First-principles data

SrLa₂Bi₉ [P4/mmm] / r²SCAN+rVV10 / CIELAB lightness 86 / CIE 1976 a* coordinate 2 / colour coordinate b* 4 / chroma (C*ab) 4
YInS2 [R-3m] / PET-OMAD-S (machine-learned potential) / lowest optical phonon frequency at Γ (imaginary shown as negative) 48.62 cm^-1
XeF₂ [I4/mmm], 6 GPa / rVV10 (remark: without LO-TO splitting) / top zone-centre optical mode 470 cm^-1
Sn₂PbSiO₈ [C2/m] / PBEsol (remark: without LO-TO splitting) / top zone-centre optical mode 753 cm^-1
HgN3 [P21/c] / rev-vdW-DF2 / volume 16.5 Å³ per atom
Rb2NbOF5 [I4mm] / r²SCAN shifted to the HSE06 gap / n⊥c (λ = 589 nm) 1.49 / n (E ∥ c, λ = 589 nm) 1.60
K₂TiF₆ [Fm3̄m] / r²SCAN / E_hull 30 meV atom⁻¹ / cohesion energy 4.80 eV/atom / volumetric mass density 2.84 g/cm^3 [measured: K2TiF6 (trigonal, P-3m1): density 3.012 g/cm³]
Cs2TlAlF6 [Fm-3m] / r²SCAN / volume 18.5 Å³ per atom
RuPt [P4/mmm], +6.75% [100]/[001] shear strain / r²SCAN / lowest optical phonon frequency at Γ (imaginary shown as negative) 124.3 cm^-1
tetragonal Sr₂MgWO₆, Nb_W / r²SCAN with HSE06 band edges / zero-phonon line for electron capture in charge state 0 3.42 eV / structural relaxation energy after a defect of charge 0 captures an electron 1.12 eV / mean phonon energy of the q → q − 1 electron-capture transition with q = 0 51 meV / lower-bound Huang-Rhys factor for capture of an electron by the defect with charge 0 21.9 / classical energy barrier to non-radiative electron capture by the defect in charge state 0 1.18 eV / PL peak position for radiative electron capture by the 0 charge state 2.30 eV
InScO3 [Imma] / PBEsol (remark: without LO-TO splitting) / top zone-centre optical mode 671 cm^-1
CaCu₂Zn₂ [I4/mmm] / r²SCAN / heat of formation -0.16 eV/atom